First-principles data

LDA+U gives Li2MnFeO4 in P2 a total spin moment of 0.00 μB per formula unit.
r²SCAN+rVV10 gives Ag2WS4 in I-42m a net magnetic moment of 0.00 μB/formula unit.
r2SCAN meta-GGA gives GaAsO4 in P-421m a total spin moment of 0.00 μB per formula unit.
r2SCAN meta-GGA predicts that V2MoO6 in P-31m (remark: another spin order may be lower) has a total spin moment of 4.00 μB/formula unit.
HSE06 hybrid DFT predicts that SmAgZnP2 in P2/m (remark: 4f moments left out) has a net moment of 0.00 μB/formula unit.
r2SCAN meta-GGA predicts that K4Fe3RuO8 in P-4 has a net magnetic moment per f.u. of 0.00 μB.
DFT (PBEsol) predicts that Sc5MnPd4 in P4/mmm (remark: another spin order may be lower) has a total spin moment of 0.92 μB per formula unit.
r2SCAN meta-GGA predicts that Ni5Sn12 in P4/mmm has a magnetic moment of 0.00 μB per formula unit.
r²SCAN+U predicts that spinel NiFe2O4 has a magnetic moment of 8.00 μB per formula unit.
r2SCAN meta-GGA predicts that Be4SiC3 in R-3m has a net magnetic moment of 0.00 μB/formula unit.
HSE06 hybrid DFT gives xenotime-type ScPO4 a net magnetic moment per f.u. of 0.00 μB.
r²SCAN+rVV10 predicts that CuMnSn2Te5 in Cmc21 has a magnetic moment per formula unit of 3.05 μB.
r²SCAN+D4 gives N2S3O5 in Cm a net magnetic moment of 0.00 μB/formula unit.
r²SCAN+rVV10 gives K2LiPuCl6 in P21/c a magnetic moment per formula unit of 5.0 μB.
DFT (PBEsol) predicts that tau-MnAl in P4/mmm (remark: other calculations of this phase find no net moment) has a total spin moment of 2.26 μB per formula unit.
r2SCAN meta-GGA predicts that Sc4Se4S in I4/m has a net magnetic moment of 0.00 μB/formula unit.
TPSS predicts that FeRh4Si2 in R-3m has a magnetic moment of 4.07 μB per formula unit.
HISS predicts that FeBiO4 in Cmmm (remark: other calculations of this phase find no net moment) has a magnetic moment per formula unit of 5.00 μB.
r²SCAN+rVV10 gives NiCo3S4 in P-42m (remark: the magnetic order is undecided) a magnetic moment of 0.00 μB/formula unit.
r2SCAN meta-GGA gives YScMg in Cmcm a net moment per formula unit of 1.10 μB.
r2SCAN meta-GGA predicts that Ba2TeF2 in I4/mmm has a total magnetic moment of 0.00 μB/formula unit.
r2SCAN meta-GGA predicts that Mg2CdZnS4 in Pmn21 has a magnetic moment of 0.00 μB per formula unit.
r2SCAN meta-GGA gives TiSnTe in P4/nmm a magnetic moment of 0.00 μB per formula unit.
HSE06 hybrid DFT gives CeHg in Pm-3m (remark: other calculations of this phase find no net moment) a total spin moment per formula unit of 1.45 μB.